Computed values

compound, symmetry, method, result
cubic Pt3Ba4, No. 220, r2SCAN, electronic density of states N(EF) with SO coupling 0.52 per eV per atom
orthorhombic Rh2TmSi, No. 63, r2SCAN, volume per atom 17.2 Å^3/atom